When ZrGeSiN4 (space group Cm) is calculated with DFT (PBE) (remark: doubtful: the gap is so narrow that the bands may be inverted), the hole mass (harmonic mean over directions) is 0.761 m_e.